Calculated properties

1. GaB2P2Sb (space group P3m1), at 10 GPa: HSE06 calculated minimum direct energy gap 1.395 eV
2. MgP6N12H4 (space group Cmce): r2SCAN Froehlich coupling parameter of the electron polaron 1.39, electron polaron binding energy 136 meV, electron effective mass including polaronic renormalisation 0.81 mₑ, mean polar LO phonon energy 97 meV
3. RbKSnBr4 (space group I4mm): HSE06 calculated smallest direct band-gap energy Eg,dir 1.48 eV, calculated SOC-corrected band gap 1.29 eV, calculated direct band gap with SOC 1.29 eV
4. MnFeAs2 (space group Pmn2_1): r2SCAN maximum on-site magnetic moment 3.36 μB, μ_0M_s 0.19 T, absolute DOS spin polarization at EF 61 %, lowest energy among non-FM spin configurations, referenced to FM -23.7 meV per magnetic atom
5. Ir2ZnGe (space group P4/mmm): r2SCAN reflectance (λ = 450 nm) 48 %, reflectance (λ = 550 nm) 48 %, reflectance (λ = 633 nm) 50 %, reflectance (λ = 650 nm) 50 %
6. face-centered cubic Pd: r2SCAN, Reuss's bound at 300 K compression modulus 171 GPa [lab value: bulk modulus = 189 GPa (isothermal)]
7. KUBr6 (space group Cc): r2SCAN+rVV10 Vzz at the K nucleus 0.67 ×10²¹ V/m², EFG asymmetry parameter η at the K site 0.28, unsigned quadrupole coupling constant (QCC) of K 0.970 MHz, highest zero-field quadrupole resonance frequency of the K nuclei 0.491 MHz
8. PrO(NO3) (space group Aem2): HSE06 (remark: 4f levels left out) calculated band gap 4.68 eV
9. cotunnite HfO2 (space group Pnma), +3% biaxial strain in the (001) plane, other dimensions held: r2SCAN hole effective mass (harmonic mean over directions) 0.957 mₑ, elastic strain energy 29.66 meV/atom, mean biaxial stress (tension positive) 15.43 GPa
10. AcRuIrGe2 (space group I-4m2): r2SCAN lightness in the CIE L*a*b* color space 72, CIELAB a* (+ red, − green) -2, yellowness (b*) 2, colour coordinate C* (CIELAB) 3
11. khatyrkite (CuAl2): r2SCAN shortest Cu–Cu bond length 2.40 angstrom, minimum copper–aluminum bond distance d_min 2.56 angstrom
12. Sr3Ga3N5 (space group P-1): r2SCAN shifted to the HSE06 gap refractive index n (λ → ∞) 2.30, electronic dielectric constant 5.27, refractive index at 589 nm 2.42, birefringence Δn at long wavelengths 0.044, birefringence at 589 nm 0.051, photon energy hν at the 1 per micron onset of direct absorption 2.69 eV
13. Ag2Cr2O7 (space group P-1), hole-type charge carriers: HSE06+SOC S (300 K, doping 1e+18 cm⁻³) 701 μV K⁻¹, S (300 K, doping 1e+19 cm⁻³) 503 μV K⁻¹, S (300 K, doping 1e+20 cm⁻³) 308 μV K⁻¹, S (300 K, doping 1e+21 cm⁻³) 129 μV K⁻¹
14. Sc2FeRu5B2 (space group P4/mbm): r2SCAN normalized volume derivative of the magnetic moment, (V/M)(dM/dV) 1.06, modulus of hydrostatic compression 225 GPa
15. CaAg2ZrF8 (space group I-4): r2SCAN refractive index n⊥ for polarisation normal to c 1.637, n (E ∥ c) 1.614
16. B-Nb2O5, hydrogen in an interstitial position, in the growth that favours it most: r2SCAN with HSE06 band edges (remark: further charges may be stable) defect formation energy E^f for a mid-gap Fermi level -0.49 eV